DFT results

CHGNet 0.3.0 (machine-learned potential) run on nickel disilicide (NiSi2) (Fm-3m) finished: conventional cell volume = 157.1 Å³, number of formula units Z = 4